Mn2WAl in Fm-3m, cubic was studied in r2SCAN, where its bulk modulus equals 150 GPa. amorphous As27Ge8Te58.5S6.5 was studied in HSE06 (remark: a learned potential made the glass), where its calculated gap without tail states equals 1.40 eV. Within r2SCAN, Rb3PbHg2F9 in P-3m1, trigonal is found to have an electron mass (in the ab plane) of 0.48 m_e and an electron mass (along c) of 0.34 m_e. Within r2SCAN, a neutral Mo monovacancy (V_{Mo}) in Mo2Ga2C in P63/mmc, hexagonal (Mo-rich) is found to have a formation energy of 1.74 eV.